DFT results

Task: estimate the r2SCAN+rVV10 result for AgGa4Se7 (space group Pmn21).
Answer: number of 4d electrons per silver atom in filled states 9.8, occupied Ag 4d band centre relative to E_F -3.32 eV, number of 4s electrons per gallium atom in filled states 1.0, occupied Ga 4s band centre relative to E_F -7.30 eV, number of 4p electrons per gallium atom in filled states 1.7 and number of 4p electrons per selenium atom in filled states 4.4

Q: What does DFT-r2SCAN give for HoNiSb (space group F-43m)?
A: The highest longitudinal-optic (LO) polar mode frequency is 191 cm-1.